{"formula": "tetragonal Fe4Ir5Ga", "sg": "P4/mmm", "xc": "r2SCAN", "unit cell volume (Z = 1) [Å³]": 134.8}
{"formula": "Ti2GeO2", "sg": "P1", "xc": "r2SCAN", "unit cell volume (75 atoms) [Å³]": 929.2}
{"formula": "rhombohedral KPuBr6", "sg": "R-3", "xc": "r2SCAN+rVV10", "unit-cell volume (hexagonal axes) [Å³]": 854.9, "number of atoms in the cell": 24}
{"formula": "cubic lanthanum iron oxide", "sg": "Pm-3m", "xc": "PBEsol", "unit cell volume (5 atoms) [Å³]": 55.28}
{"formula": "orthorhombic Na2Zn2Si2O7", "sg": "Ama2", "xc": "r2SCAN+rVV10", "cell volume V [Å³]": 628.7, "number of formula units Z": 4}
{"formula": "trigonal MgPd3Ag2", "sg": "P-3m1", "xc": "GAM", "cell volume [Å³]": 103.5, "number of atoms in the cell": 6, "volume per atom [Å³]": 17.24}
{"formula": "monoclinic Cr5ZnN2", "sg": "C2/m", "xc": "r2SCAN", "volume of the unit cell [Å³]": 189.9, "number of atoms in the cell": 16}
{"formula": "tetragonal Nb3Fe", "sg": "P4/mmm", "xc": "r2SCAN", "volume of the conventional unit cell (Z = 1) [Å³]": 65.41}
{"formula": "orthorhombic trizinc divanadate", "sg": "Cmce", "xc": "PBE+U", "unit cell volume (52 atoms) [Å³]": 608.9}
{"formula": "NaTiWO4", "sg": "P3m1", "xc": "PBE+D3(BJ)", "unit cell volume (Z = 1) [Å³]": 75.84}
{"formula": "CdHgBi2As2", "sg": "Pm", "xc": "r2SCAN", "cell volume [Å³]": 168.4, "number of atoms in the cell": 6}
{"formula": "tetragonal AuGaSe2", "sg": "I-42d", "xc": "rev-vdW-DF2", "cell volume (Z = 4) [Å³]": 400.8, "volume per atom [Å³]": 25.05}
{"formula": "double perovskite Ba2MnMoO6", "xc": "PBE", "cell volume V [Å³]": 556.8, "number of atoms in the cell": 40}
{"formula": "hexagonal ordered Ge1.5Si1.5N4", "sg": "P-6", "xc": "PBEsol", "volume of the unit cell (14 atoms) [Å³]": 159.2}
{"formula": "orthorhombic V5W4S", "sg": "Cmcm", "xc": "r2SCAN", "unit cell volume (40 atoms) [Å³]": 570.4, "volume per atom [Å³]": 14.26}
{"formula": "trigonal AgTlGeCl6", "sg": "P312", "xc": "SevenNet-l3i5 (machine-learned potential)", "conventional cell volume (Z = 1) [Å³]": 271.7}
{"formula": "hexagonal LiBeSi", "sg": "P-6m2", "xc": "r2SCAN", "unit cell volume (9 atoms) [Å³]": 114.9, "volume per atom [Å³]": 12.77}
{"formula": "hexagonal HfV6Ge6", "sg": "P6/mmm", "xc": "r2SCAN", "unit-cell volume (13 atoms) [Å³]": 192.5}
{"formula": "orthorhombic HfNb2C2", "sg": "Immm", "xc": "r2SCAN+rVV10", "cell volume [Å³]": 138.0, "number of atoms in the cell": 10}
{"formula": "cubic NiRh3Al8", "sg": "Pm-3m", "xc": "MACE-MPA-0 (machine-learned potential)", "unit cell volume [Å³]": 197.9, "number of atoms in the cell": 12}
{"formula": "Be2GaF7", "sg": "R-3", "xc": "r2SCAN", "volume of the unit cell (hexagonal axes, Z = 3) [Å³]": 385.8}
{"formula": "alpha-SrSiO3", "sg": "C2/c", "xc": "PBE+D3", "volume of the unit cell (Z = 12) [Å³]": 896.4, "volume per atom [Å³]": 14.94}
{"formula": "CoPt2NiSi2", "sg": "R3m", "xc": "MACE-MPA-0 (machine-learned potential)", "cell volume V (hexagonal axes) [Å³]": 252.0, "number of atoms in the cell": 18}
{"formula": "GaAlS3", "sg": "P-3m1", "xc": "r2SCAN+rVV10", "unit-cell volume [Å³]": 199.4, "number of formula units Z": 2, "volume per atom [Å³]": 19.94}
{"formula": "monoclinic TiMoSe4", "sg": "Cm", "xc": "rVV10", "cell volume [Å³]": 260.6, "number of formula units Z": 2, "volume per atom [Å³]": 21.72}
{"formula": "Zr4TeSe3", "sg": "I4mm", "xc": "HSE06+D3(BJ)", "volume of the unit cell [Å³]": 322.0, "number of atoms in the cell": 16}
{"formula": "monoclinic CdAu2SnTe2Se2", "sg": "C2", "xc": "r2SCAN+rVV10", "unit cell volume (Z = 2) [Å³]": 465.9}
{"formula": "orthorhombic MgCd2ZnSe4", "sg": "Amm2", "xc": "r2SCAN", "volume of the unit cell [Å³]": 425.1, "number of formula units Z": 2}
{"formula": "WPdGe", "sg": "P4/nmm", "xc": "r2SCAN", "unit-cell volume (Z = 2) [Å³]": 96.46}
{"formula": "hexagonal Th2ScGa6", "sg": "P6/mmm", "xc": "r2SCAN", "volume of the conventional unit cell [Å³]": 191.0, "number of atoms in the cell": 9}
{"formula": "NaAc(CN2)2", "sg": "I422", "xc": "r2SCAN", "cell volume [Å³]": 219.4, "number of formula units Z": 2}
{"formula": "Ni3(SeO3)3·H2O", "sg": "P-1", "xc": "r2SCAN+U", "cell volume V (36 atoms) [Å³]": 442.4}